With DFT-r2SCAN, we obtain for Pb3CdS2Se2 (R3m) (-3% uniaxial strain along [11-20]) (remark: without LO-TO splitting) a top zone-centre optical mode of 239 1/cm.
Calculations on orthorhombic Fr$_4$ZnBi$_2$ (C222$_1$, #20) with r2SCAN+rVV10 yield an E_above_hull of 0.0 meV/atom, a volumetric mass density of 6.42 g/cm³ and a SOC-corrected formation energy of -0.471 eV/atom.
With r2SCAN+U, we obtain for orthorhombic Mn$_2$(SO$_3$)(OH)$_2$ (Pnma, #62) an electron effective mass for density of states calculations of 2.8 m_0, a conduction-band effective DOS at 300 K of 1.1e+20 cm^-3, a CB1–CB2 separation within the CBM spin channel of 0.04 eV, a valence-band hole effective mass of 12 m_0, a hole DOS mass m$_{dh}$ of 10 m_0 and a N$_v$ at 300 K of 8.4e+20 cm^-3.
With HSE06+SOC, we obtain for orthorhombic Ca$_3$Ga$_5$ (Cmcm, #63) a Seebeck tensor component S$_{cc}$ at 600 K without doping of 26 uV/K and a Seebeck tensor component S$_{cc}$ at 900 K without doping of 36 uV/K.
With DFT-r2SCAN, we obtain for monoclinic VMn$_4$Ga (C2/m, #12) a fractional change in magnetic moment per fractional change in volume of 0.78 and a bulk modulus B of 90.5 GPa.
With N12, we obtain for trigonal Ga$_3$Al$_3$N$_2$As$_4$ (P3m1, #156) a formation enthalpy of -0.12 eV/atom.
Calculations on Mg5In (P-62m) with DFT-r2SCAN yield an unscreened plasma frequency of 7.09 eV, a √⟨v_F²⟩ of 9.67 ×10⁵ m/s, a ρλ of 10.3 ×10⁻¹⁶ Ω m², a minimum plasma frequency of 6.78 eV, a highest plasma frequency ω$_p$ in any direction of 7.23 eV and a ρλ product along the best axis of 10.2 ×10⁻¹⁶ Ω m².
With DFT-PBEsol, we obtain for orthorhombic Pd$_5$Ni$_4$ (Immm, #71) (alternating spin-up and spin-down (100) planes) a magnetization M of 0.00 μB per atom.